Within HSE06+D3, InGa3Te3S (P3m1) is found to have a computed E_g of 1.31 eV.

KZnAuSe2 (Cmme) was studied in r2SCAN+rVV10 shifted to the HSE06 gap, where its refractive index n_a at 589 nm equals 2.78, its refractive index n_b at 589 nm equals 2.48 and its n_c(589 nm) equals 2.67.

SrPd2SiAs (I4mm) (using the SrPd2SiP cell parameters) was studied in HSE06, where its minimum optical phonon frequency ω_min at the Γ point (imaginary modes negative) equals 94.57 cm⁻¹.

A neutral vacant As site (Va(As)) (next to 1 Al and 3 Ga) in Ga2AlAs3 (P2_1) (72-atom simulation cell) was studied in r2SCAN, where its mean radial shift ⟨Δr⟩ of the defect's first neighbours (negative if inward) equals -0.205 angstrom and its greatest distance moved by any host atom equals 0.586 angstrom.

Within r2SCAN, HfTi3C4 (Pm-3m) is found to have a K_0 of 253 GPa.

Within r2SCAN+rVV10, a vertical BiTeCl/phosphorene heterostructure of monolayers (remark: unreliable, as it has next to no gap) is found to have a binding energy E_b of 12.04 meV/Å² and a vertical distance between the layers of 3.40 angstrom.

Within r2SCAN, Ca2CuAu7 (P-4m2) is found to have an average net Bader charge per Ca atom of 1.48 e, an average net Bader charge per Cu atom of 0.31 e and an average net Bader charge per Au atom of -0.47 e.

Within HSE06, C18H12N4 (P-1) is found to have a computed minimum direct band gap of 2.16 eV and a computed E_g (with SOC) of 2.16 eV.